{"compound": "Pd₃PtNi₄Sn₈", "space_group": "I4mm, no. 107", "method": "DFT-r2SCAN", "unit cell volume (Z = 2) [Å³]": 576.3, "volume per atom [Å³]": 18.01}